Calculated properties

Calculations on CaCu(CO3)2 (No. 2) with r2SCAN shifted to the HSE06 gap yield a RI at 589 nm (40° from the c axis) of 1.57, a RI at 589 nm (51° from the c axis) of 1.77 and a 589 nm refractive index along an indicatrix axis inclined at 28° to a of 1.84.

With r2SCAN+rVV10, we obtain for PbIn2Cl4 (No. 55) an electron density-of-states effective mass of 1.5 m0, an electron effective density of states (Nc) at 300 K of 4.6e+19 per cm³, an energy separation between the two lowest conduction bands of 0.00 eV, a hole effective mass mp* of 0.50 m0, a density of states effective mass of holes of 0.50 m0 and an effective density of states at the valence band edge at 300 K of 9e+18 per cm³.

With DFT (r2SCAN), we obtain for Cu6Ga6Sn (No. 71) a ⟨V_Bader⟩(Cu) of 12.9 Å3, a ⟨V_Bader⟩(Ga) of 15.2 Å3 and a ⟨V_Bader⟩(Sn) of 21.1 Å3.

Calculations on orthorhombic iron disulfide with r2SCAN with spin–orbit coupling (remark: The undoped crystal's own electrons and holes change the coefficient by 10 μV/K or more up to 10¹⁸ per cm³ at 900 K, and the second set's often at heavier doping and lower temperature too. Those values hang on the gap, and on giving electrons and holes the same relaxation time. r2SCAN usually makes a gap too narrow. HSE06 gives these bands a gap of 2.23 eV) yield a conductivity-to-relaxation-time ratio (undoped, a direction, 600 K) of 6.2e-05 ×10¹⁸ per Ω m s, a conductivity-to-relaxation-time ratio (undoped, a direction, 900 K) of 0.0098 ×10¹⁸ per Ω m s, an intrinsic electrical conductivity in the b direction divided by the relaxation time at 600 K of 3.7e-05 ×10¹⁸ per Ω m s, an intrinsic electrical conductivity in the b direction divided by the relaxation time at 900 K of 0.0065 ×10¹⁸ per Ω m s, an undoped conductivity σ along lattice vector c divided by scattering time τ at 600 K of 4.2e-05 ×10¹⁸ per Ω m s and an undoped conductivity σ along lattice vector c divided by scattering time τ at 900 K of 0.0079 ×10¹⁸ per Ω m s.

With DFT (r2SCAN), we obtain for LaNi4Sn (No. 65) an ε″ (interband, 0.5 eV) of 88, an ε″ (interband, 0.75 eV) of 61, an ε″ (interband, 1 eV) of 41, an ε″ (interband, 1.25 eV) of 32, an ε″ (interband, 1.5 eV) of 23 and an ε″ (interband, 2 eV) of 16.

With DFT (r2SCAN), we obtain for La7Zn3 (No. 12) an elastic stiffness C44 of 19.3 GPa, an elastic stiffness C55 of 10.6 GPa, an elastic stiffness C66 of 16.8 GPa, an elastic stiffness C15 of -1.1 GPa, an elastic stiffness C25 of -2.8 GPa and an elastic stiffness C35 of -1.3 GPa.

With DFT (r2SCAN), we obtain for amorphous Hf-Al-Si-O (cation ratio Hf:Al:Si = 52:36:12) (remark: a learned potential made the glass) a low-frequency dielectric constant of 12.921.

With DFT (r2SCAN), we obtain for CdZnSi2P4 (No. 82) a pressure derivative of the highest mode frequency of 8.0 cm-1/GPa, a mode Grüneisen parameter of the highest-frequency phonon of 1.44, a minimum phonon Gruneisen parameter with a low-frequency cutoff of 50 cm-1 of -0.8 and a bulk modulus of 88 GPa.

Calculations on CsHS (cesium hydrosulfide) (No. 11) (under biaxial strain of -1% in the (010) plane) with DFT (r2SCAN) yield a static k value of 6.4.

Calculations on MgAg3Zn3 (No. 176) with PET-MAD-S 1.6 (machine-learned potential) yield a K0 of 84 GPa.

Calculations on the CoIn3/3C-SiC(001) interface with r2SCAN with HSE06 band edges (remark: this method failed its lab check) yield an n-type SBH of 0.57 eV and a p-type SBH of 1.65 eV.

With r2SCAN+rVV10, we obtain for amorphous Hf20.6La14.9Zr4.8O32.2N27.4 (remark: a learned potential made the glass; this method failed its lab check; its conductivities tend to be low) an AF thermal conductivity at 600 K of 0.848 W/(m·K).